First-principles data

- orthorhombic NaSmGeO4 (space group Pnma): r2SCAN square root of the per-axis mean-square displacement (MSD) of Na at 0 K 0.065 angstrom, square root of the per-axis mean-square displacement (MSD) of Sm at 0 K 0.032 angstrom, square root of the per-axis mean-square displacement (MSD) of Ge at 0 K 0.036 angstrom, square root of the per-axis mean-square displacement (MSD) of O at 0 K 0.059 angstrom